Computed values

Q: What does r2SCAN+U+rVV10 shifted to the HSE06 gap give for CaMn3Br8 (space group R-3m)?
A: The long-wavelength limit of the optical refractive index n_∞ is 1.90, the optical dielectric constant is 3.62, the RI at 589 nm is 1.94, the static electronic birefringence is 0.039, the optical birefringence at 589 nm is 0.043 and the Abbe number is 31.

Q: What does r2SCAN+rVV10 shifted to the HSE06 gap give for C4H14F2N2O10P2U2 (space group P-1)?
A: The long-wavelength limit of the optical refractive index n_∞ is 1.68, the optical dielectric constant is 2.83, the RI at 589 nm is 1.70, the static electronic birefringence is 0.098, the optical birefringence at 589 nm is 0.095 and the Abbe number is 43.

Q: What does r2SCAN+rVV10 shifted to the HSE06 gap give for C6H8N2OS (space group P2_1/c)?
A: The long-wavelength limit of the optical refractive index n_∞ is 1.75, the optical dielectric constant is 3.06, the RI at 589 nm is 1.79, the static electronic birefringence is 0.224, the optical birefringence at 589 nm is 0.260 and the Abbe number is 25.

Task: estimate the r2SCAN+rVV10 shifted to the HSE06 gap result for Li2C5O5·2H2O (space group C2/c).
Answer: long-wavelength limit of the optical refractive index n_∞ 1.98, optical dielectric constant 3.93, RI at 589 nm 2.30, static electronic birefringence 0.667, optical birefringence at 589 nm 1.048 and threshold energy for direct absorption of 1 per micrometer 2.59 eV